Simulation summary

When ScCoGe3 [Cmmm] is calculated with r²SCAN, the reflectance (450 nm) is 48 %, the reflectance (550 nm) is 51 %, the reflectance (633 nm) is 49 % and the reflectance (650 nm) is 49 %.